titanite-type CaGe₂O₅ (space group C2/c, no. 15), Ge monovacancy, 4e position (0, 0.69, 0.25), grown under conditions most conducive to this defect / r2SCAN with HSE06 band edges / defect formation energy of the -2 charge state for E_F at the valence band edge 10.43 eV / defect formation energy of the -3 charge state for E_F at the valence band edge 13.26 eV / defect formation energy of the -4 charge state for E_F at the valence band edge 16.54 eV
Pd4Sb (space group Cmmm), 121Sb Mössbauer spectrum / r2SCAN meta-GGA / chemical isomer shift of antimony with respect to InSb 1.64 mm/s / eQV_zz(Sb) 1.97 mm/s / V_zz(Sb) -4.48 ×10²¹ V/m² / asymmetry parameter of the electric field gradient at Sb 0.52
K2PmDyS4 (space group P2/m) / r2SCAN+rVV10 shifted to the HSE06 gap / refractive index along c* at a wavelength of 589 nm 2.18 / refractive index along the b axis at 589 nm 2.32 / RI at 589 nm (along a) 2.32
La₂Au₃Al (space group Pmm2, no. 25) / r2SCAN meta-GGA / V_zz(Al) 3.84 ×10²¹ V/m² / asymmetry parameter of the electric field gradient at Al 0.15 / Al quadrupolar coupling constant C_Q (absolute value) 13.6 MHz / maximum aluminum nuclear quadrupole resonance (NQR) frequency 4.06 MHz